LaY2Mn4Sn4 in Immm, #71 / DFT-PBEsol / unit cell volume (22 atoms): 471.9 Å³